[r²SCAN+rVV10] Cl2 F2 Rb2 Sn1 in Pnma: unit cell volume = 742.0 Å³, number of atoms in the cell = 28, volume per atom = 26.50 Å³
[r²SCAN+U] Mn2O(PO4) in C2/c: unit cell volume (32 atoms) = 362.6 Å³, volume per atom = 11.33 Å³
[GGA-PBE] lanthanum titanium aluminum oxide LaTiAl₂O₆ in R32: unit cell volume (hexagonal axes) = 313.7 Å³, number of formula units Z = 3
[TM] indium gallium phosphide InGa₃P₄ in P3m1: unit cell volume = 170.5 Å³, number of formula units Z = 1, volume per atom = 21.31 Å³
[PET-MAD-S 1.6 (machine-learned potential)] KNa2YBr3Cl3 in P1: unit cell volume (Z = 1) = 308.2 Å³
[Tersoff (force field)] SC16 gallium arsenide: unit cell volume = 327.8 Å³, number of formula units Z = 8, volume per atom = 20.49 Å³
[r²SCAN+rVV10] rubidium gold hafnium telluride RbAuHfTe₃ in P2₁/m: unit cell volume (Z = 2) = 375.0 Å³, volume per atom = 31.25 Å³
[GGA-PBE] TiHf2NbO8 in C2/m: unit cell volume (Z = 2) = 290.4 Å³
[r²SCAN] MAX-phase Mn₂GaC: unit cell volume (Z = 2) = 90.48 Å³
[GGA-PBEsol] cadmium magnesium zinc oxide CdMg₄ZnO₆ in Cm: unit cell volume (24 atoms) = 301.2 Å³
[r²SCAN+D3(BJ)-ATM] ZrTaRu₂ intermetallic in P4/mmm: unit cell volume = 65.59 Å³, number of formula units Z = 1
[LDA] hafnium titanium carbide Hf₂TiC₃ in I4/mmm: unit cell volume = 135.7 Å³, number of atoms in the cell = 12